First-principles data

tetragonal TbOs₂Si₂ (space group I4/mmm) by r2SCAN meta-GGA → shear elastic modulus 92.8 GPa, Young's modulus 237 GPa, Poisson's ratio (μ) 0.28, ρ 11.8 g/cm3, bulk modulus of elasticity 177 GPa, universal anisotropic index 0.15
triclinic Zn₂GeSiBiSb₃ (space group P1) by optB88-vdW → electronic density of states near the Fermi level (within about 0.2 eV) 0.026 states/eV per atom
tetragonal Ga₂AlBSb₄ (space group P4̄2m) by HSE06 hybrid DFT (remark: doubtful: it includes the strain energy of another functional's geometry) → enthalpy of formation -0.01 eV atom⁻¹
rhombohedral ordered PbSe₀.₂₅S₀.₇₅ (space group R3̄m) by r2SCAN+rVV10 → hole effective mass m_h* in the (001) plane 0.15 m_e, m_h* (∥ c) 0.16 m_e